Computed values

ordered Hg$_{0.5}$Cd$_{0.5}$O (space group #12) | r²SCAN, under hydrostatic pressure | B (hydrostatic compression) 21 GPa